Computed values

Formula, Symmetry, Theory, Remark, Total magnetic moment [μB/formula unit]
cubic Al1 Hf2 Ti1, No. 225, DFT (r2SCAN), another spin order may be lower, 2.44
orthorhombic Nb3 Pt2 V3, No. 25, DFT (r2SCAN), -, 0.59
MnCo4Pd, P2/m, N12, another spin order may be lower, 9.83
tetragonal Ir3 Si1, No. 127, DFT (r2SCAN), -, 0.00
Co10NiCu, P3m1, DFT (PBE), another spin order may be lower, 17.02
SbOF, Pca21, DFT (r2SCAN), -, 0.00
trigonal O8 Ti3 Zn2, No. 156, hybrid DFT (HSE06), -, 0.00
orthorhombic Fe1 H1 O2, No. 31, WC, other calculations of this phase find no net moment, 1.0
cubic C6 Cs1 In1 N6 Ru1, No. 216, DFT (r2SCAN), -, 0.00
monoclinic Ir2 Mn1 Ru3, No. 10, AM05, another spin order may be lower, 1.28
monoclinic As3 Mg2 P1 Sn2, No. 5, DFT (r2SCAN), -, 0.00
orthorhombic Al3 Rh1 S6, No. 43, r2SCAN+D4, -, 0.00
PtNi2Al, I-4m2, DFT (r2SCAN), -, 0.95
SnRu2S4, Fd-3m, DFT (PBE), -, 0.00
cubic Gd1 Rh1 Te1, No. 216, r2SCAN+rVV10, -, 7.00
rhombohedral Cr2 Ge1 S6 Si1, No. 146, DFT-LDA, not the ground state, 6.0
monoclinic Cr1 O6 Tm2, No. 15, DFT (r2SCAN), 4f moments left out, 0.00
TiNb5Mn9Sn5, I-4, DFT (r2SCAN), -, 25.62
rhombohedral Cr3 N1 Sn1, No. 166, MS2, -, 0.00
hexagonal Al1 Lu1 Pd1, No. 189, DFT (PBE), -, 0.00
CaPd5, P6/mmm, DFT (r2SCAN), -, 0.00
hexagonal Co1 Mo1 Ru2, No. 187, DFT (PBEsol), another spin order may be lower, 1.4
trigonal Yb2O2Se (ytterbium oxyselenide), No. 164, DFT (r2SCAN), -, 1.81
orthorhombic As2 Ra1 Rb4, No. 62, r2SCAN+rVV10, -, 0.00
Ba2Mo2O3(O2)F8, P1, DFT (r2SCAN), -, 0.00
trigonal Cr2 F18 Li6 V1, No. 164, PBE+U, another spin order may be lower, 5.00
tetragonal CsAlI4 (cesium tetraiodoaluminate), No. 82, r2SCAN+rVV10, -, 0.00
trigonal Co1 Fe1 Se1, No. 164, r2SCAN+D3(BJ), another spin order may be lower, 4.99
monoclinic O4 V1 Zn2, No. 12, hybrid DFT (HSE06), -, 1.00
SrCu2GeSe4, Ama2, r2SCAN+rVV10, -, 0.00
TiZrVTe6, Cm, MS-PBEl, another spin order may be lower, 1.79
Ni2CuAl, Pmma, DFT (r2SCAN), -, 0.00